Calculated properties

Compound & Space group & Functional & Remark & Total spin moment [μB per formula unit] \\
\hline
O$_6$PtRbW & Imma & r2SCAN & - & 0.5 \\
Li$_7$NbO$_{30}$Ti$_{12}$ & R3 & r2SCANh & - & 0.00 \\
Ga$_2$La$_2$Mg & P4/mbm & r2SCAN & - & 0.00 \\
Gd$_3$HgIn$_2$Mg$_3$ & P$\bar{6}$2m & r2SCAN & - & 0.00 \\
Bi$_4$Fe$_2$O$_9$ & P1 & r2SCAN+rVV10 & - & 0.00 \\
FeLiO$_6$Si$_2$ & P2$_1$ & r2SCAN+U & - & 0.00 \\
Br$_4$CuKRb & P2$_1$ & r2SCAN+rVV10 & - & 0.00 \\
MnO$_6$ReSr$_2$ double perovskite & - & r2SCAN & - & 3.98 \\
Cu$_4$Ni$_4$Ru & I4/mmm & rev-vdW-DF2 & another spin order may be lower & 3.25 \\
Al$_2$CoNi & P4/mmm & PBEsol & doubtful & 0.49 \\
BeO$_5$SrY$_2$ & P$\bar{1}$ & r2SCAN & - & 0.00 \\
Cl$_8$NaNp$_2$ & P$\bar{1}$ & r2SCAN+rVV10 & - & 7.00 \\
LaPd$_5$ & P6/mmm & r2SCAN & - & 0.00 \\
Ca$_3$Se$_4$Y & Cmmm & r2SCAN+rVV10 & - & 0.00 \\
CdF$_7$LiNi$_2$ & Imma & PBE+U & - & 0.00 \\
FeH2 & I4/mmm & r2SCAN & - & 0.00 \\
CoLi$_2$O$_2$ & I$\bar{4}$m2 & r2SCAN+rVV10 & - & 1.5 \\
Ge$_{25}$Sn$_4$ & I$\bar{4}$ & r2SCAN & - & 0.00 \\
Ir$_5$Mn & Cmmm & LDA & - & 1.84 \\
CaNiO$_6$Ru & P312 & HSE06 & another spin order may be lower & 2.00 \\
CaGe$_2$Mg & C2/m & r2SCAN & - & 0.00 \\
InScTe$_3$ & R3m & r2SCAN & - & 0.00 \\
MnTe$_2$Ti & P2$_1$/c & HSE06+D3 & - & 0.00 \\
Cr$_2$LaP$_2$ & I4/mmm & rev-vdW-DF2 & other calculations of this phase find no net moment & 1.45 \\
As$_2$HoMgNi$_2$ & P$\bar{3}$m1 & r2SCAN & 4f moments left out & 0.00 \\
As$_4$PbRh$_6$ & P$\bar{6}$m2 & r2SCAN & - & 0.00 \\
CaCo$_2$Si$_2$ & I4/mmm & r2SCAN & - & 0.00 \\
AlCeMg$_3$Ni & Cmcm & r2SCAN & another spin order may be lower & 1.36 \\
F$_5$Mo & C2/m & r2SCAN-L & in its own antiferromagnetic order & 0.00 \\
Bi$_2$Ca & Cmcm & r2SCAN+rVV10 & - & 0.00 \\
As$_4$O$_9$Pb$_3$ & R3m & HSE06 & - & 0.00 \\
Bi$_3$Rh$_2$Sb$_3$ & R$\bar{3}$ & PBE & - & 0.00 \\